Formula & Space group & Method & Result \\
\hline
copper antimony diselenide & #8 & r2SCAN+rVV10 & bulk layer spacing d 5.68 Å; minimum interlayer atom–atom distance 3.67 Å \\
Ca1 S2 Sn1 & #31 & r²SCAN & convex hull distance ΔE_hull 63 meV per atom; cohesion energy 4.22 eV atom⁻¹; ρ_calc 3.81 g/cc; SOC-corrected formation energy -1.405 eV atom⁻¹ \\